| crystal | symmetry | functional | remark | result |
|---|---|---|---|---|
| Nb2CrMn3Ir6 | C2/m | DFT-r2SCAN | doubtful: it relaxed to a cell whose proportions differ from the given one's by over 8% | unit cell volume (Z = 2) 353.4 Å³ |
| MgCu4O5 | I-4 | DFT-PBEsol | - | volume of the conventional unit cell (20 atoms) 224.8 Å³ |
| Ba4SbTe2Cl | I4/mmm | DFT-PBEsol | - | cell volume (16 atoms) 645.9 Å³ |
| NbWSi2C4 | P3m1 | DFT-PBEsol | - | volume of the conventional unit cell 93.80 Å³; number of atoms in the cell 8 |
| MgErNi4 | F-43m | PET-OMat-S (machine-learned potential) | - | volume of the conventional unit cell (Z = 4) 335.7 Å³ |
| Au2ZrAl | P4/mmm | SevenNet-l3i5 (machine-learned potential) | - | unit cell volume (4 atoms) 72.27 Å³; volume per atom 18.07 Å³ |
| ordered Hf0.25Ti0.75Se2 | C2/m | DFT-PBEsol | - | cell volume (24 atoms) 517.9 Å³ |
| Mn2PdGa | I4/mmm | DFT-r2SCAN | - | cell volume V (8 atoms) 119.1 Å³ |